compound  space group  case  method  remark  result
SrCaCuGe2Si  Fmmm  -  r2SCAN meta-GGA  -  main component Vzz of the EFG tensor at Ge 4.74 ×10²¹ V/m²; (Vxx − Vyy)/Vzz at the Ge site 0.69; Ge quadrupolar coupling constant CQ (absolute value) 22.5 MHz; highest Ge NQR frequency 3.60 MHz; main component Vzz of the EFG tensor at Si 2.62 ×10²¹ V/m²; (Vxx − Vyy)/Vzz at the Si site 0.21
MgHf3S6  I41/amd  -  r2SCAN+rVV10  -  formation enthalpy -1.73 eV atom⁻¹
RbLi2SbBr6  R-3  -0.8% biaxial strain in the (0001) plane  vdW-DF-cx  -  volume 32.0 A^3/atom
NaTl2MnCl5  Cmc21  -  r2SCAN+U+rVV10  -  net magnetic moment μ 0.00 μB/atom
amorphous Si4O5N2  -  W on Si's site  HSE06 hybrid DFT  this method missed its lab check in oxides; a learned potential made the glass; HSE06 spreads holes too much in silica; often inside a band  standard deviation of the vertical +1 → +2 trap level above the valence band edge, taken over sites 0.39 eV
Cd4Te3Se  P-43m  -  r2SCAN+rVV10  -  pressure coefficient of the band gap dE_g/dP 54.6 meV/GPa; calculated change in band gap per unit volumetric strain -2.47 eV; calculated direct band gap deformation potential ∂Eg,dir/∂ln V -2.47 eV; bulk modulus B 45.2 GPa
CaSmAlGeO6  Pc  -  r2SCAN meta-GGA  -  energy above the convex hull of competing phases 36 meV per atom
CuTaO3  R-3c  -  r2SCAN meta-GGA  -  mass density 8.83 g/cc; energy above the convex hull of competing phases 84 meV per atom; cohesive energy (E_coh) 6.31 eV atom⁻¹